Simulation summary

Calculations on SrRuRhZn3 in P6/mmm with r²SCAN yield a magnetic moment per formula unit of 0.00 μB.
Calculations on Ba2SnTe3 in Pnma with r²SCAN+rVV10 yield a magnetic moment per formula unit of 0.00 μB.
With HSE06, we obtain for Rh2Si in Pnma a magnetic moment per formula unit of 0.37 μB.
Calculations on Cr2SiO4 in Fddd with HSE06 (remark: in its own antiferromagnetic order) yield a magnetic moment per formula unit of 0.00 μB.
Calculations on Nd2CuAlO6 in P21/c with r²SCAN (remark: 4f moments left out) yield a magnetic moment per formula unit of 0.00 μB.
Calculations on MgZnSiO4 in Pnma with r²SCAN yield a magnetic moment per formula unit of 0.00 μB.
With r²SCAN, we obtain for B2 MgRh a magnetic moment per formula unit of 0.00 μB.
Calculations on CsGeF5 in P-62c with GGA-PBE yield a magnetic moment per formula unit of 0.00 μB.
With GGA-PBEsol, we obtain for Ta5Fe in P4/mmm a magnetic moment per formula unit of 0.37 μB.
With r²SCAN, we obtain for NbOF in P2/m (remark: the magnetic order is undecided) a magnetic moment per formula unit of 0.00 μB.
With r²SCAN, we obtain for Zr2Mn3Co3Ir2 in R-3m a magnetic moment per formula unit of 14.75 μB.
With r²SCAN, we obtain for B2 LuMg in Pm-3m a magnetic moment per formula unit of 0.00 μB.